First-principles data

Calculations on La3 Mg1 N1 (Pm-3m) with TM yield a unit cell volume of 136.0 Å³, a number of formula units Z of 1 and a volume per atom of 27.21 Å³.

With MACE-MPA-0 (machine-learned potential), we obtain for Ag3 Au1 O2 (R-3m) a unit cell volume (hexagonal axes) of 335.5 Å³ and a number of atoms in the cell of 18.

Calculations on Hf4 Nb1 Zn3 (P4/mmm) with r²SCAN yield a unit cell volume (Z = 1) of 147.0 Å³ and a volume per atom of 18.37 Å³.

With MACE-MPA-0 (machine-learned potential), we obtain for Al2 In1 Rh1 (I-4m2) a unit cell volume (Z = 2) of 129.8 Å³ and a volume per atom of 16.22 Å³.